Calculated properties

cubic zinc sulfide (110) covered by orthorhombic platinum dioxide (110) by r2SCAN+rVV10 -> work of separation 1.42 J/m², shortest distance across 1.66 Å, interface dipole 2.19 eV
SnTiScC (space group P-3m1) by r2SCAN -> quadrupole coupling size (Ti) 8.34 MHz, highest NQR line (Ti) 1.79 MHz, field gradient Vzz (Sn) -33.1 ×10²¹ V/m², field gradient's asymmetry (Sn) 0.00
sodium indate (NaInO2) (space group R-3m) by r2SCAN+rVV10 -> volume 12 Å³ per atom
RuCoS4 (space group P21/c) by r2SCAN -> largest atomic moment 1.15 μB, magnetisation 0.13 T, size of the spin polarisation at Fermi level 100 %, lead of parallel spins over the best other order 26 meV per magnetic atom